Simulation summary

revTPSS predicts that orthorhombic CsPbBr3 (Pnma) has a second-order elastic constant C33 of 19.3 GPa, a second-order elastic constant C44 of 5.1 GPa and a second-order elastic constant C66 of 6.0 GPa.

r²SCAN predicts that Ba2TaOS3 (Immm, no. 71) has a Fermi-level DOS projected onto Ba 5d orbitals (per eV per Ba atom) of 0.057, a Fermi-level DOS projected onto Ta 5d orbitals (per eV per Ta atom) of 0.91, a Fermi-level DOS projected onto O 2p orbitals (per eV per O atom) of 0.022 and a Fermi-level DOS projected onto S 3p orbitals (per eV per S atom) of 0.056.

r²SCAN predicts that MgAu3Ge (P-1) has a Fermi-level DOS including spin-orbit effects of 0.24 per eV per atom.

r²SCAN+U and HSE06 gives potassium vanadyl phosphate (KVO(PO4)) (P2_12_12_1, no. 19) (remark: signs depend on the cell's orientation) a piezoelectric matrix element e14 (stress-charge form) of -0.11 C/m², a piezoelectric matrix element e25 (stress-charge form) of -0.09 C/m² and a piezoelectric matrix element e36 (stress-charge form) of -0.07 C/m².